Calculated properties

WSi3O8 (space group Immm) by PET-OMAD-S (machine-learned potential) → unit cell volume 210.7 Å³, number of formula units Z 2, volume per atom 8.781 Å³
TiZrSrBaO6 (space group Pmmm) by MACE-MPA-0 (machine-learned potential) → unit cell volume 138.6 Å³, number of formula units Z 1